Simulation summary

Compound	Space group	Functional	Average volume per atom [Å³ per atom]
HfS₂Se₄Sn₂	P3m1	r2SCAN+rVV10	24.9